DFT results

* hexagonal Li5NiN2 in P6/mmm, hexagonal: DFT-r2SCAN volume of the unit cell 86.40 Å³, number of atoms in the cell 8
* tetragonal BaMn2PAs in I4mm, tetragonal: DFT-PBEsol unit cell volume (Z = 2) 185.4 Å³